Crystal; Space group; Theory; Result
YTiPd6; Pmm2; HSE06; unit cell volume (Z = 1) 128.8 Å³
ZnNd2BaO5; I4/mcm; PBE+D3; "conventional cell volume 529.6 Å³; number of atoms in the cell 36; volume per atom 14.71 Å³"
Zn4AgZr; F-43m; LDA; "unit cell volume (24 atoms) 361.4 Å³; volume per atom 15.06 Å³"
TiPdBa2O6; P3m1; HSE06; "conventional cell volume 148.9 Å³; number of atoms in the cell 10"
BaCaYCuTeSe3; Cmc21; r²SCAN+rVV10; "conventional cell volume 865.6 Å³; number of atoms in the cell 32; volume per atom 27.05 Å³"
MgBa2O2F2; I4/mmm; r2SCAN; volume of the unit cell (Z = 2) 243.9 Å³
dimolybdenum carbide; P-31m; LDA; "cell volume 108.8 Å³; number of atoms in the cell 9"
Hf10NiPd; C2/m; r2SCAN; "volume of the unit cell (Z = 2) 490.2 Å³; volume per atom 20.43 Å³"
ZnSnSb2; I-42d; B3LYP; unit cell volume (16 atoms) 533.4 Å³
Ru2SrBaO6; I-42m; r2SCAN; unit cell volume (20 atoms) 251.3 Å³
EuCr2P4O14; P-1; r²SCAN+U; conventional cell volume (21 atoms) 250.3 Å³
Zn2CuPdSr4; P-6m2; PBEsol; "conventional cell volume 255.4 Å³; number of formula units Z 1"